[r2SCAN with HSE06 band edges] CuPt-ordered GaAlAs₂, arsenic-on-gallium antisite defect (As_Ga): zero-phonon line (ZPL) for hole capture at q = 0 = 0.94 eV, E_rel (h⁺ capture at q = 0) = 0.14 eV, mean phonon energy Eph for capture of a hole by the 0 charge state = 28 meV, lower limit on the Huang–Rhys factor for hole capture by a center of charge 0 = 4.9, classical nonradiative hole-trapping barrier (defect charge 0 before capture) = 1.19 eV, PL peak position for radiative hole capture by the 0 charge state = 0.80 eV
[r2SCAN] KZnPuO5 (C2/c): conduction-band effective mass = 2.60 m_0
[PBEsol] ZrCuGaAl (Pmmm): wavenumber of the lowest-lying optical phonon at the Brillouin zone centre (negative if imaginary) = 102.9 cm^-1, electron-phonon coupling strength λ = 0.283, electronic mean free path at T = 300 K = 10.31 nm
[HISS] Ga₂NP (R3m), biaxially strained by -3% in the (0001) plane: V/N = 14.6 A^3/atom
[r2SCAN] Sc₄AsS₄ (I4/m): Sc 3d partial density of states at the Fermi level per eV per Sc atom = 0.53, As 4s partial density of states at the Fermi level per eV per As atom = 0.001, As 4p partial density of states at the Fermi level per eV per As atom = 0.093, S 3p partial density of states at the Fermi level per eV per S atom = 0.043
[r2SCAN] Sc₆PdIn₅ (Cmmm): maximum ρλ over the transport axes = 22.7 ×10⁻¹⁶ Ω m²
[r2SCAN+D3(BJ)] BiSbAlS₄Br (Cm), biaxially strained by -1.6% in the (001) plane: maximum distance from Al to its first-shell neighbors = 2.474 Å, out-of-plane strain ε⊥ for the (001) orientation = 1.980 %
[HSE06] MoSnO4 (P213), -1.5% biaxial strain in the (001) plane: calculated minimum direct energy gap = 3.867 eV